DFT results

cesium scandium tin chloride (CsScSn$_{2}$Cl$_{8}$) in P$\bar{3}$ was studied in r2SCAN+rVV10, where its field gradient Vzz (Cs) equals -2.88 ×10²¹ V/m², its field gradient's asymmetry (Cs) equals 0.00, its quadrupole coupling size (Cs) equals 0.239 MHz, its highest NQR line (Cs) equals 0.051 MHz, its field gradient Vzz (Sc) equals -0.26 ×10²¹ V/m² and its field gradient's asymmetry (Sc) equals 0.01.
ZrAu2Zn8 in Immm was studied in r2SCAN, where its absorption of a small sphere in water (400 to 700 nm) equals 11 μm²/μm³ and its absorption of a small sphere in water (700 to 1350 nm) equals 3.5 μm²/μm³.
Hole carriers in SrAl$_{4}$Sb$_{2}$O$_{12}$ in I4/m was studied in r2SCAN + SOC, where its Seebeck coefficient at 600 K (doping 1e+18 per cm³) equals 658 μV/K, its Seebeck coefficient at 600 K (doping 1e+19 per cm³) equals 460 μV/K, its Seebeck coefficient at 600 K (doping 1e+20 per cm³) equals 265 μV/K and its Seebeck coefficient at 600 K (doping 1e+21 per cm³) equals 87 μV/K.
Within r2SCAN, of the electrons alone, at long wavelengths, alpha-calcium metasilicate in C2/c is found to have a birefringence of 0.041 and a refractive index of 1.652. When CaSiO3 (phase not stated) is measured, the refractive index is 1.61. When CaSiO3 (wollastonite, P-1) is measured, the size of the birefringence is 0.0135 (single crystal, average value for the natural mineral).
thallium silver iodide (Tl$_{3}$AgI$_{5}$) in P$\bar{6}$2c was studied in r2SCAN+rVV10, where its band centre from the valence band top (filled shells, I 5p) equals -1.89 eV.
Within r2SCAN + SOC, hole carriers in Mg$_{3}$PN in P4/mbm is found to have a Seebeck coefficient at 300 K (doping 1e+18 per cm³) of 484 μV/K, a Seebeck coefficient at 300 K (doping 1e+19 per cm³) of 291 μV/K, a Seebeck coefficient at 300 K (doping 1e+20 per cm³) of 122 μV/K and a Seebeck coefficient at 300 K (doping 1e+21 per cm³) of 39 μV/K.
the Mg-Zr-Ti compound MgZr$_{3}$Ti$_{2}$ in P4/mmm was studied in EAM (force field), where its lowest optical phonon at the zone centre (negative if imaginary) equals 70.32 cm⁻¹.
the Ca-Fe-Rh compound Ca$_{2}$FeRh$_{2}$ in Immm was studied in r2SCAN, where its resistivity times mean free path along worst axis equals 30.0 ×10⁻¹⁶ Ω m².
Within PBEsol, TaMo2CrN2 in P4mm is found to have a density of states within about 0.4 eV of the Fermi level of 0.479 states/eV per atom, a spin polarisation near the Fermi level of 21.86 % and a largest spin moment on one atom of 1.799 μB.
the La-Pt compound La$_{3}$Pt$_{2}$ in R$\bar{3}$ was studied in r2SCAN, where its wavelength (dip in reflectance) equals 410 nm and its reflectance (dip in reflectance) equals 33 %.
P4mm BaTiO3(100) on C2/m Y2Si2O7(110) was studied in r2SCAN+rVV10, where its work of separation equals 1.36 J/m² and its shortest distance across equals 2.02 Å.
tungsten rhodium boride (W$_{2}$Rh$_{3}$B$_{5}$) in Imm2 was studied in r2SCAN, where its reflectance (450 nm) equals 57 %, its reflectance (550 nm) equals 55 %, its reflectance (633 nm) equals 56 % and its reflectance (650 nm) equals 57 %.
Within r2SCAN+rVV10, bismuth indium gallium sulfide (BiIn$_{2}$GaS$_{6}$) in P2$_{1}$/m is found to have a hole mass (along [101]) of 1.1 m_e, a hole mass (along b) of 1.2 m_e and a hole mass (at 6° from [10−1]) of 6.9 m_e.
hexagonal Laves phase HfFe$_{2}$ was studied in PBEsol, where its resistivity at 300 K (a) equals 56 μΩ cm and its resistivity at 300 K (c) equals 40 μΩ cm.
Within r2SCAN, the Fe-Ga-Al compound Fe$_{6}$Ga$_{2}$Al in C2/m is found to have a mean Bader charge (Fe) of -0.20 e, a mean Bader charge (Ga) of -0.10 e and a mean Bader charge (Al) of 1.39 e.
the Ti-Ni-Ga compound Ti$_{4}$NiGa$_{3}$ in Pmm2 was studied in r2SCAN, where its mean Bader charge (Ti) equals 1.16 e, its mean Bader charge (Ni) equals -1.31 e and its mean Bader charge (Ga) equals -1.12 e.